Zr3Co8Pt (space group R3m); r²SCAN; second-order elastic constant C11: 257 GPa; second-order elastic constant C12: 141 GPa; second-order elastic constant C13: 124 GPa; second-order elastic constant C33: 293 GPa; second-order elastic constant C44: 52.7 GPa; second-order elastic constant C14: -0.7 GPa
Ca2HgO2Br2 (space group C2/m); r²SCAN; second-order elastic constant C11: 98.7 GPa; second-order elastic constant C12: 41.6 GPa; second-order elastic constant C13: 34.0 GPa; second-order elastic constant C22: 84.7 GPa; second-order elastic constant C23: 23.5 GPa; second-order elastic constant C33: 66.4 GPa